First-principles data

When beta-CoSn3 is calculated with DFT-r2SCAN (remark: metallic, and in good metals electrons carry most of the heat), the longitudinal elastic wave velocity (vl) is 3.78 km/s, the shear sound velocity is 2.40 km/s, the mean sound velocity vm is 2.64 km/s, the Debye temp. is 285 K and the minimum phonon thermal conductivity is 0.63 W m⁻¹ K⁻¹.
We ran r²SCAN+rVV10 on La6IrSe5 in C2/m (remark: metallic, and in good metals electrons carry most of the heat) and found that its longitudinal elastic wave velocity (vl) is 3.91 km/s, its shear sound velocity is 2.09 km/s, its mean sound velocity vm is 2.34 km/s, its Debye temp. is 228 K and its minimum phonon thermal conductivity is 0.49 W m⁻¹ K⁻¹.
When Ba2 Bi5 Ga1 in I4mm, tetragonal is calculated with r²SCAN+rVV10 (remark: metallic, and in good metals electrons carry most of the heat), the longitudinal elastic wave velocity (vl) is 2.04 km/s, the shear sound velocity is 1.10 km/s, the mean sound velocity vm is 1.23 km/s, the Debye temp. is 112 K and the minimum phonon thermal conductivity is 0.22 W m⁻¹ K⁻¹.